W3MoTe6Se2 (P3m1) was studied in r2SCAN + spin-orbit coupling (remark: The undoped crystal's own electrons and holes change the coefficient by 10 μV/K or more up to 10¹⁹ per cm³ at 300 K, up to 10¹⁹ at 600 K and up to 10²⁰ at 900 K, and the second set's often at heavier doping and lower temperature too. Those values, of which some even have their sign reversed, hang on the gap, and on giving electrons and holes the same relaxation time. r2SCAN usually makes a gap too narrow. HSE06 gives these bands a gap of 0.30 eV), where its a-axis Seebeck coefficient αa (undoped, T = 300 K) equals -40 uV/K, its a-axis Seebeck coefficient αa (undoped, T = 600 K) equals -44 uV/K and its a-axis Seebeck coefficient αa (undoped, T = 900 K) equals -50 uV/K.

Within r2SCAN+U, BaFe2(SeO3)4 (#13) (remark: without LO-TO splitting) is found to have a top zone-centre optical mode of 849 cm^-1.